DFT results

formula; symmetry; method; computed bandgap [eV]
HfTi2GeO8; P2/m; DFT-HSE06; 3.43